[r2SCAN] La2RhPt3Sn4 (P-4m2): n(La 5d) per atom summed over filled states = 2.0, La 5d-band center vs. EF (occupied states) = -2.47 eV, n(La 4f) per atom summed over filled states = 0.2, La 4f-band center vs. EF (occupied states) = -1.87 eV, n(Rh 4d) per atom summed over filled states = 8.5, Rh 4d-band center vs. EF (occupied states) = -2.25 eV
[r2SCAN] HfPTe (Immm): optical reflectivity R at 450 nm = 40 %, optical reflectivity R at 550 nm = 39 %, optical reflectivity R at 633 nm = 38 %, optical reflectivity R at 650 nm = 38 %
[HSE06] KBaAsO4 (Pnma), (001) surface, ending in Ba over 2 O, from the bulk band edges: surface electron affinity χ = -0.2 eV
[r2SCAN+U] Mn2FeGaO6 (P1): average Mn vibrational frequency ωav = 279 1/cm, average Fe vibrational frequency ωav = 239 1/cm, average Ga vibrational frequency ωav = 219 1/cm, average O vibrational frequency ωav = 435 1/cm
[r2SCAN] Y4Pt3Ga16 (P4/mmm): ΔEf = -0.7 eV atom⁻¹
[r2SCAN+rVV10] Rb3Ag2HgCl9 (P-3m1): density of states at the Fermi energy including spin-orbit interaction = 0.21 per eV per atom
[r2SCAN] CuAu4Zn2Sn (R-3m): DOS(EF) = 0.29 per eV per atom
[B3PW91] In3Al2N5 (I-4m2): computed electronic band gap = 1.9 eV; vs experimental value: Al0.40In0.60N (alloy, P63mc): optical gap = 2.3 eV (film, 298 K, apparent gap, high residual carrier concentration, optical transmittance)